DFT results

Task: estimate the rev-vdW-DF2 result for CHfNbS (space group P-3m1) (remark: doubtful: it includes the strain energy of another functional's geometry).
Answer: energy relative to the P-6m2 order 5.580 meV/atom